r²SCAN+rVV10 and r²SCAN run on SnO [Pca21] finished: electron polaron coupling constant α = 0.893, electron polaron binding energy Ep = 49 meV, e⁻ polaron eff. mass = 0.60 m0, hole Fröhlich parameter αh = 1.17, binding energy E_pol of a hole polaron = 64 meV, polaron effective mass mp* (holes) = 1.1 m0
DFT (r2SCAN) run on Ru2TbCP [Cmcm] finished: heat of formation = -0.80 eV per atom